DFT results

Formula, Space group, Theory, Result
ZnAl, "R3̄m, #166", r2SCAN meta-GGA, unit-cell volume (hexagonal axes) 91.56 Å³; number of formula units Z 3
trigonal silver dicyanamide, -, TM, unit-cell volume (Z = 3) 234.2 Å³
W₅Mo₂N₇, "P6̄m2, #187", r2SCAN meta-GGA, unit-cell volume (14 atoms) 143.3 Å³
ordered HgSe₀.₂₅S₀.₇₅, "P4̄3m, #215", r2SCAN+rVV10, unit-cell volume 211.4 Å³; number of atoms in the cell 8